Within r2SCAN+rVV10, YOI (space group P4/nmm) is found to have a ΔE_hull of 0.0 meV/atom, an atomisation energy per atom of 5.93 eV per atom, a ρ of 5.44 g/cm³ and an E_form (SOC) of -3.037 eV per atom.
Within r2SCAN meta-GGA, ScHf₂Ni₄Si₄ (space group Immm) is found to have a plasma energy of 2.45 eV, a √⟨v_F²⟩ of 2.29 ×10⁵ m/s, a ρ·λ of 23.3 ×10⁻¹⁶ Ω m², a minimum plasma frequency of 1.84 eV, a maximum plasma frequency of 2.73 eV and a product of bulk resistivity and mean free path (ρ_0λ) along the optimal axis of 18.4 ×10⁻¹⁶ Ω m².
Within r2SCAN meta-GGA, the (101̄0) surface plane of La₂Ni₂GeSi (space group P6̄m2) (a half layer of La termination above NiSi) is found to have an electron work function of 2.04 eV.
Ni₂Ge₃O₈ (space group C2/m) was studied in HSE06 hybrid DFT, where its calculated band-gap energy equals 4.05 eV.
The (101̄0) surface plane of rhombohedral perovskite CsGeCl₃ (Cl termination above CsGe and, on the other side, 2 Cl termination above CsGe) was studied in r2SCAN+rVV10, where its mean surface excess energy per unit area equals 0.18 J/m2 and its mean tensile surface stress τ (in-plane average) equals 0.1 N/m.
Within r2SCAN with HSE06 band edges, an aluminum antisite on the scandium site (Al_Sc) in Ba₆Sc₂Al₄O₁₅ (space group P2/c) (under the most favorable growth conditions for the defect) (remark: further charges may be stable) is found to have a formation energy E_f of the defect with charge -1 for a Fermi level at the top of the valence band of 5.91 eV and a formation energy E_f of the defect with charge -2 for a Fermi level at the top of the valence band of 10.92 eV.
AgPdF₆ (space group P1̄) was studied in r2SCAN meta-GGA, where its largest phonon frequency in the Brillouin zone equals 628 1/cm, its highest Γ-point LO phonon wavenumber equals 628 1/cm, its arithmetic mean of the phonon frequencies equals 282 1/cm, its Debye temp. (from avg. phonon frequency) equals 541 K, its maximum phonon gap width Δω_max equals 121 1/cm and its zero-point vibrational energy (ZPVE) equals 52.4 meV/atom.
Within r2SCAN+rVV10, Pm-3m ScAl3(110) on Fd-3m CoCr2O4(110), fit 2 is found to have a shortest interatomic distance across the interface of 1.82 Å and an interface dipole (ID) of -0.683 eV.